Task: estimate the r2SCAN, for the best-conducting or the mean polarisation result for Ca$_9$Pd (space group P$\bar{3}$1m).
Answer: energy of the lowest plasmon for the best-conducting or the mean polarisation 4.01 eV

Task: estimate the r2SCAN, for the best-conducting or the mean polarisation result for Sr$_2$VWO$_6$ (space group P4/mmm) (remark: above a zero of ε1 at 0.93 eV that is too damped to count).
Answer: energy of the lowest plasmon for the best-conducting or the mean polarisation 2.11 eV

Task: estimate the r2SCAN, for the best-conducting or the mean polarisation result for ScHfPd$_6$ (space group P4/mmm).
Answer: energy of the lowest plasmon for the best-conducting or the mean polarisation 0.84 eV

Q: What does r2SCAN+rVV10, for the best-conducting or the mean polarisation give for Na$_3$Cd$_5$ (space group I$\bar{4}$m2)?
A: The energy of the lowest plasmon for the best-conducting or the mean polarisation is 8.22 eV.

Q: What does r2SCAN, for the best-conducting or the mean polarisation give for Ca$_2$Y$_6$SbSe$_7$ (space group Fm$\bar{3}$m) (remark: above a zero of ε1 at 2.03 eV that is too damped to count)?
A: The energy of the lowest plasmon for the best-conducting or the mean polarisation is 15.27 eV.

Q: What does r2SCAN, for the best-conducting or the mean polarisation give for U$_2$Mo$_2$C$_3$ (space group C2/m) (wavelength: 633, thickness: 10) (remark: above a zero of ε1 at 0.34 eV that is too damped to count)?
A: The energy of the lowest plasmon for the best-conducting or the mean polarisation is 17.37 eV.